## P63mc BeO(10-10) on R-3m LaCuO2(11-20), fit 2
r2SCAN+rVV10 with HSE06 band edges results
valence band lineup (BeO measured from LaCuO2): -2.13 eV
conduction band lineup (BeO measured from LaCuO2): 3.65 eV

## NaBiO3(0001)/AgI(111)B interface
r2SCAN+rVV10 with HSE06 band edges results
valence band lineup (NaBiO3 measured from AgI): -1.92 eV
conduction band lineup (NaBiO3 measured from AgI): -1.56 eV

## MgF2(110)/ScVO4(100) interface
r2SCAN+rVV10 with HSE06 band edges results
valence band lineup (MgF2 measured from ScVO4): -2.37 eV
conduction band lineup (MgF2 measured from ScVO4): 3.12 eV

## FeGa3(001)/Cu2CdSiTe4(001) interface
r2SCAN+rVV10 with HSE06 band edges results
valence band lineup (FeGa3 measured from Cu2CdSiTe4): 0.421 eV
conduction band lineup (FeGa3 measured from Cu2CdSiTe4): 0.202 eV

## hexagonal CdS(10-10)/NaF(100) interface
r2SCAN+rVV10 with HSE06 band edges results
valence band lineup (CdS measured from NaF): 3.46 eV
conduction band lineup (CdS measured from NaF): -3.19 eV

## CaAgAs(10-10)/Li3P(0001) interface
r2SCAN+rVV10 with HSE06 band edges results
valence band lineup (CaAgAs measured from Li3P): 0.937 eV

## Ga2AsP(100) [zincblende (110)]/Si(110) interface
r2SCAN+rVV10 with dielectric-dependent hybrid r2SCAN band edges results
remark: not checked against measurements
valence band lineup (Ga2AsP measured from Si): -0.14 eV
conduction band lineup (Ga2AsP measured from Si): 0.59 eV

## SrF2(111)/Ca5P3O12F(11-20) interface
r2SCAN+rVV10 with HSE06 band edges results
valence band lineup (SrF2 measured from Ca5P3O12F): -1.89 eV
conduction band lineup (SrF2 measured from Ca5P3O12F): -0.368 eV

## I-42m Cu2ZnSiTe4(001) on R-3m CuGaO2(01-12)
r2SCAN+rVV10 with HSE06 band edges results
valence band lineup (Cu2ZnSiTe4 measured from CuGaO2): 1.41 eV
conduction band lineup (Cu2ZnSiTe4 measured from CuGaO2): -0.156 eV

## InGaSb2(100) [zincblende (110)]/InAs(110) interface
r2SCAN+rVV10 results
remark: not checked against measurements
valence band lineup (InGaSb2 measured from InAs): 0.66 eV
conduction band lineup (InGaSb2 measured from InAs): 0.48 eV

## InS(010)/Sr2NI(10-14) interface
r2SCAN+rVV10 with HSE06 band edges results
valence band lineup (InS measured from Sr2NI): 0.472 eV
conduction band lineup (InS measured from Sr2NI): -0.440 eV

## CuInSe2(110)/AlInP2(112) [zincblende (110)] interface, fit 2
r2SCAN+rVV10 with HSE06 band edges results
remark: not checked against measurements
valence band lineup (CuInSe2 measured from AlInP2): 0.37 eV
conduction band lineup (CuInSe2 measured from AlInP2): -1.08 eV